Computed values

Formula & Space group & Theory & Unit cell volume (Z = 4) [Å³] \\
\hline
NaGd3N2F4 & C2/m & DFT-PBE & 594.0 \\